Simulation summary

Formula	Symmetry	Functional	CIE 1976 lightness	CIE a*	Color parameter b*	Chroma C*
V3Cr3B4 (vanadium chromium boride)	Amm2	r2SCAN meta-GGA	79	2	1	2
Sc3RhGa3 intermetallic	C2/m	r2SCAN meta-GGA	76	0.00	4	4
VSiP	C2/m	r2SCAN meta-GGA	78	2	-1	3
Hf2Ni3AgAl2	P3m1	r2SCAN meta-GGA	72	-2	-4	4
Sr3Pd4Sn2As2 (strontium palladium tin arsenide)	P-3m1	r2SCAN meta-GGA	70	10	-1	10
MgNb4Pt5 intermetallic	P4/mmm	r2SCAN meta-GGA	83	-1	7	7
Hf4MnCu intermetallic	P4/mmm	r2SCAN meta-GGA	77	3	2	3
Ba2Ag3Zn4Ga intermetallic	P-4m2	r2SCAN meta-GGA	87	-2	3	4
ScPdAuAl intermetallic	F-43m	r2SCAN meta-GGA	75	12	21	24
MnCo2Zn intermetallic	Imm2	r2SCAN meta-GGA	74	4	-2	5
BaPdCuSn2 intermetallic	P4/nmm	r2SCAN meta-GGA	81	-2	29	29
Sc4As3Te	P63/mmc	r2SCAN meta-GGA	68	-2	-4	5